compound	symmetry	functional	result
InNa₂ScSe₄	I4̄	DFT-PBEsol	volume of the conventional unit cell (16 atoms) 472.8 Å³
AuF₄Li	I4/mcm	DFT-r2SCAN	volume of the conventional unit cell 294.4 Å³; number of formula units Z 4
Te₆Ti₂Zr	P3̄1m	DFT (LDA)	volume of the conventional unit cell (9 atoms) 236.6 Å³; volume per atom 26.28 Å³
Al₄As₂PSb	Pmm2	PET-OMat-S (machine-learned potential)	volume of the conventional unit cell 194.5 Å³; number of formula units Z 1; volume per atom 24.31 Å³
hexagonal close-packed Ru	-	PW91	volume of the conventional unit cell (2 atoms) 27.62 Å³
RbSnH	P21/m	HISS+SOC	volume of the conventional unit cell (Z = 2) 183.9 Å³; volume per atom 30.65 Å³
WMo3	P2/m	EAM (force field)	volume of the conventional unit cell 63.00 Å³; number of atoms in the cell 4; volume per atom 15.75 Å³
GeRuU	Pnma	DFT-r2SCAN	volume of the conventional unit cell (12 atoms) 225.6 Å³
Cr₃ReSn₄W₄	Amm2	r²SCAN+rVV10	volume of the conventional unit cell (24 atoms) 412.9 Å³; volume per atom 17.20 Å³
Pd₂S₆Ta₃	P6₃/mmc	DFT-r2SCAN	volume of the conventional unit cell (66 atoms) 1207 Å³
Al₂Si₂Sr	I4/mmm	DFT-r2SCAN	volume of the conventional unit cell 213.4 Å³; number of formula units Z 2
InSb	P4/mmm	DFT-PBE	volume of the conventional unit cell 59.47 Å³; number of atoms in the cell 2